DFT results

| Compound | Symmetry | Theory | Volumetric mass density [g/cc] | avg. NN distance r$_{NN}$ [angstrom] | Length of lattice vector a [angstrom] | Lattice parameter c [angstrom] | avg. distance from Cd to its 6 NNs [angstrom] |
|---|---|---|---|---|---|---|---|
| CdSiS$_3$ | R$\bar{3}$ | r2SCAN meta-GGA | 4.130 | 2.357 | 6.117 | 17.62 | 2.741 |